- Ga4P2SbAs (Pm), 2 + 2 superlattice: GGA-PBEsol density 4.926 g/cm³, mean distance to the nearest neighbour 2.407 Å, lattice constant a 6.905 Å, lattice constant b 3.991 Å, lattice constant c 13.15 Å, β of the conventional cell 90.25 °
- BaReO<sub>3</sub> (Pn-3): r²SCAN density 8.62 g/cm³, energy above competing phases 154 meV/atom, cohesive energy 5.82 eV/atom, states at Fermi level 0.23 per eV per atom
- Zn<sub>2</sub>W<sub>3</sub>O<sub>8</sub> (R3m): r²SCAN density 9.02 g/cm³, energy above competing phases 105 meV/atom, cohesive energy 5.68 eV/atom
- Li5Zn2Al (P21/m): GGA-PBE density 2.54 g/cm³, energy above competing phases 5 meV/atom, cohesive energy 1.89 eV/atom, states at Fermi level 0.31 per eV per atom
- AlSbO4 (I41md): r2SCAN+rVV10 density 5.80 g/cm³, energy above competing phases -110 meV/atom, cohesive energy 5.37 eV/atom
- VCrRh<sub>6</sub> (P6<sub>3</sub>/mmc): r²SCAN density 11.10 g/cm³, energy above competing phases 31 meV/atom, cohesive energy 5.36 eV/atom, states at Fermi level 0.85 per eV per atom
- KSr<sub>2</sub>Tl (Fm-3m): r²SCAN density 4.47 g/cm³, energy above competing phases 133 meV/atom, cohesive energy 1.80 eV/atom
- Ti2Ru2Rh4B (Imm2): r²SCAN density 9.95 g/cm³, energy above competing phases 33 meV/atom, cohesive energy 6.16 eV/atom, states at Fermi level 0.49 per eV per atom
- CuGa<sub>2</sub>Se<sub>4</sub> (P-42m): r²SCAN density 5.27 g/cm³, energy above competing phases 38 meV/atom, cohesive energy 3.35 eV/atom, states at Fermi level 0.60 per eV per atom
- wurtz-stannite Li<sub>2</sub>CdGeO<sub>4</sub>: GGA-PBE density 4.50 g/cm³, energy above competing phases -36 meV/atom, cohesive energy 4.29 eV/atom
- K<sub>3</sub>N<sub>2</sub>F<sub>9</sub> (R32): r2SCAN+rVV10 density 2.04 g/cm³, energy above competing phases 123 meV/atom, cohesive energy 2.93 eV/atom
- cobalt phosphosulfide (P2/m): r²SCAN density 5.01 g/cm³, energy above competing phases 139 meV/atom, cohesive energy 4.17 eV/atom, states at Fermi level 0.19 per eV per atom [measured: CoPS (pyrite-type derivative, tetragonal): density = 5.08 g/cm³ (298 K, X-ray density)]
- KFe<sub>2</sub>F<sub>6</sub> (Imma): r2SCAN+U density 3.16 g/cm³, energy above competing phases 35 meV/atom
- CuBS2 (Pna21): GGA-PBE density 4.01 g/cm³, energy above competing phases -23 meV/atom, cohesive energy 4.32 eV/atom
- CaZnO2 (Pnma): r²SCAN density 4.80 g/cm³, energy above competing phases 34 meV/atom, cohesive energy 4.70 eV/atom
- Al2Cr2S5 (P-3m1): r²SCAN density 3.01 g/cm³, energy above competing phases 30 meV/atom, cohesive energy 4.29 eV/atom, states at Fermi level 0.17 per eV per atom
- PtP2 (Pnnm): r²SCAN density 8.86 g/cm³, cohesive energy 4.90 eV/atom [measured: PtP2 (Pa-3): density = 9.245 g/cm³ (x-ray)]
- LaMgCu<sub>2</sub> (Fm-3m): r²SCAN density 5.93 g/cm³, energy above competing phases 66 meV/atom, cohesive energy 3.46 eV/atom, states at Fermi level 1.03 per eV per atom
- Rh<sub>2</sub>SbTe<sub>2</sub> (P6<sub>3</sub>/mmc): r2SCAN+rVV10 density 8.76 g/cm³, energy above competing phases 45 meV/atom, cohesive energy 4.35 eV/atom, states at Fermi level 0.40 per eV per atom
- LaSc(BO3)2 (C2): r²SCAN density 4.27 g/cm³, energy above competing phases 49 meV/atom, cohesive energy 7.00 eV/atom
- Mg<sub>3</sub>Ni<sub>2</sub>Cu<sub>3</sub>Sb<sub>3</sub> (P3m1): r²SCAN density 6.42 g/cm³, energy above competing phases 171 meV/atom, cohesive energy 3.23 eV/atom, states at Fermi level 0.21 per eV per atom
- LiIr (P-6m2): r²SCAN density 12.48 g/cm³, cohesive energy 4.61 eV/atom, states at Fermi level 0.54 per eV per atom
- CaPt<sub>6</sub>B<sub>2</sub> (Cmcm): GGA-PBE density 13.35 g/cm³, energy above competing phases 126 meV/atom, cohesive energy 5.69 eV/atom, states at Fermi level 0.48 per eV per atom
- Y<sub>2</sub>Se<sub>3</sub>Br (Cmcm): rev-vdW-DF2 density 4.96 g/cm³, energy above competing phases 49 meV/atom, states at Fermi level 0.21 per eV per atom
- LaAuCd<sub>2</sub> (Cmcm): r²SCAN density 9.60 g/cm³, cohesive energy 2.96 eV/atom, states at Fermi level 0.508 per eV per atom
- Na<sub>4</sub>Cu<sub>10</sub>S<sub>9</sub> (P3m1): r²SCAN density 4.22 g/cm³, energy above competing phases 44 meV/atom, cohesive energy 3.58 eV/atom, states at Fermi level 0.56 per eV per atom
- SmMgZn<sub>2</sub> (Fm-3m): r²SCAN density 6.27 g/cm³, energy above competing phases -38 meV/atom, states at Fermi level 0.35 per eV per atom
- TlAgS (Pnma): r²SCAN density 7.84 g/cm³, energy above competing phases 13 meV/atom, cohesive energy 2.92 eV/atom
- CsTlCl3 (R-3): r2SCAN+rVV10 density 4.40 g/cm³, cohesive energy 3.03 eV/atom
- Mg<sub>5</sub>CuHg<sub>3</sub> (I4mm): r²SCAN density 7.43 g/cm³, cohesive energy 1.69 eV/atom, states at Fermi level 0.297 per eV per atom
- CaGeCl<sub>6</sub> (P312): vdW-DF-cx density 2.40 g/cm³, energy above competing phases 111 meV/atom
- antifluorite sodium polonide: r2SCAN+rVV10 density 4.15 g/cm³, energy above competing phases -153 meV/atom, cohesive energy 2.51 eV/atom [measured: density = 4.08 g/cm³ (fluorite type, calculated from lattice parameter)]